DFT results

Mg5N2TeF2 (space group #139)
functional: r²SCAN+rVV10
crystal density: 3.42 g/cm^3
cohesive energy: 3.96 eV per atom

Cu3AsS4 (space group #215)
functional: r2SCAN
crystal density: 4.47 g/cm^3
N(E_F): 0.25 per eV per atom
experiment: Cu3AsS4 (enargite, Pmn21): density 4.45 g/cm³ (natural mineral)

Na2Ga2O3 (space group #12)
functional: r2SCAN
crystal density: 4.22 g/cm^3
decomposition energy ΔE_d (compound minus competing phases): 17 meV/atom
cohesive energy: 4.12 eV per atom

Co2Cu (space group R-3m)
functional: r2SCAN
crystal density: 9.17 g/cm^3
cohesive energy: 4.39 eV per atom
N(E_F): 0.43 per eV per atom

KCrVO6 (space group #4)
functional: r²SCAN+U
crystal density: 2.18 g/cm^3
decomposition energy ΔE_d (compound minus competing phases): 60 meV/atom

CaAgP (space group #189)
functional: r²SCAN+rVV10
crystal density: 5.05 g/cm^3
decomposition energy ΔE_d (compound minus competing phases): -23 meV/atom
cohesive energy: 3.86 eV per atom
N(E_F): 0.00 per eV per atom

Cs3NaHBr5 (space group #176)
functional: r²SCAN+rVV10
crystal density: 4.13 g/cm^3
decomposition energy ΔE_d (compound minus competing phases): -1 meV/atom
cohesive energy: 2.99 eV per atom

K2O (space group R-3m)
functional: vdW-DF3-opt2
crystal density: 2.24 g/cm^3
decomposition energy ΔE_d (compound minus competing phases): 62 meV/atom
experiment: K2O (cubic, Fm-3m): density 2.32 g/cm³ (298 K)

KCuMnF6 (space group #15)
functional: r2SCAN
crystal density: 3.31 g/cm^3
decomposition energy ΔE_d (compound minus competing phases): 30 meV/atom
cohesive energy: 4.05 eV per atom

BaZnTe2O7 (space group #40)
functional: r2SCAN
crystal density: 6.04 g/cm^3
decomposition energy ΔE_d (compound minus competing phases): -16 meV/atom
cohesive energy: 4.24 eV per atom

GdRu3B2 (space group #191)
functional: r2SCAN
crystal density: 10.14 g/cm^3
decomposition energy ΔE_d (compound minus competing phases): 6 meV/atom
cohesive energy: 6.37 eV per atom
N(E_F): 0.62 per eV per atom

KCu2NbS4 (space group #28)
functional: r2SCAN
crystal density: 3.16 g/cm^3
decomposition energy ΔE_d (compound minus competing phases): 8 meV/atom
cohesive energy: 4.35 eV per atom

Na4BaBi2 (space group #166)
functional: r2SCAN
crystal density: 4.63 g/cm^3
decomposition energy ΔE_d (compound minus competing phases): 13 meV/atom
cohesive energy: 2.25 eV per atom

BiInS2 (space group P21/m)
functional: r²SCAN+rVV10
crystal density: 6.10 g/cm^3
decomposition energy ΔE_d (compound minus competing phases): 23 meV/atom
cohesive energy: 3.39 eV per atom
N(E_F): 0.01 per eV per atom

Ag2O (space group #12), without spin polarization
functional: PBE
crystal density: 8.51 g/cm^3
cohesive energy: 2.72 eV per atom
N(E_F): 0.26 per eV per atom
experiment: Ag2O (cubic, Pn-3m): density 7.143 g/cm³ (289.8 K), cohesive energy 2.9219 eV per atom (0 K)

Cs2LiInF6 (space group #164)
functional: r2SCAN
crystal density: 4.53 g/cm^3
cohesive energy: 4.05 eV per atom

CaAl2O4 (space group P21/c)
functional: r2SCAN
crystal density: 3.00 g/cm^3
decomposition energy ΔE_d (compound minus competing phases): 10 meV/atom
cohesive energy: 6.26 eV per atom
experiment: density 2.95 g/cm³ (monoclinic)

ThAuSi (space group #187)
functional: r²SCAN+rVV10
crystal density: 11.48 g/cm^3
decomposition energy ΔE_d (compound minus competing phases): -23 meV/atom
cohesive energy: 5.84 eV per atom
N(E_F): 0.77 per eV per atom

Zr2BeC2 (space group #194)
functional: r2SCAN
crystal density: 6.21 g/cm^3
cohesive energy: 6.85 eV per atom
N(E_F): 0.111 per eV per atom

EuSn3 (space group #221)
functional: PBE
crystal density: 7.73 g/cm^3
decomposition energy ΔE_d (compound minus competing phases): -47 meV/atom
cohesive energy: 3.37 eV per atom
N(E_F): 0.34 per eV per atom

Rb2OTe (space group #36)
functional: r2SCAN
crystal density: 4.10 g/cm^3
decomposition energy ΔE_d (compound minus competing phases): 7 meV/atom
cohesive energy: 3.07 eV per atom

Na3TaTe4 (space group #215)
functional: r²SCAN+rVV10
crystal density: 3.05 g/cm^3
decomposition energy ΔE_d (compound minus competing phases): 113 meV/atom
cohesive energy: 3.37 eV per atom

Cu3NiS4 (space group P-43m), no spin
functional: r2SCAN
crystal density: 4.21 g/cm^3
cohesive energy: 3.75 eV per atom
N(E_F): 0.92 per eV per atom

LuCo2Ge2 (space group #139)
functional: r2SCAN
crystal density: 9.69 g/cm^3
decomposition energy ΔE_d (compound minus competing phases): -51 meV/atom
cohesive energy: 4.80 eV per atom
N(E_F): 0.42 per eV per atom